Computed values

Formula  Space group  Functional  Volume-normalised absorption cross-section of a small spherical particle in water over 400–700 nm [μm²/μm³]  Volume-normalised absorption cross-section of a small spherical particle in water over 700–1350 nm [μm²/μm³]
hexagonal AlAg3Ca2  P63/mmc  DFT-r2SCAN  28  4.5
Zr4AgAu3  P4mm  DFT-r2SCAN  12  4.7
tetragonal Ga3Zn4AuCa2  P-4m2  DFT-r2SCAN  20  4.9
tetragonal Zn5Ca2Si3  P-4m2  DFT-r2SCAN  12  4.5
orthorhombic YLaGe2  Amm2  DFT-r2SCAN  12  6.7
cubic AlAuCuSc  F-43m  DFT-r2SCAN  19  4.9
cubic IrCa6Sr2  Fm-3m  DFT-r2SCAN  55  7.8
La6RuRh2Pd  R3  DFT-r2SCAN  14  5.3
Pd3Zn2Si  Cmmm  DFT-r2SCAN  34  2.4
orthorhombic Au8Mg2Ge  Immm  DFT-r2SCAN  19  3.3
orthorhombic ZnZr  Pnma  DFT-r2SCAN  15  5.4
tetragonal Ga4Ag3MgLa2  P-4m2  DFT-r2SCAN  21  6.2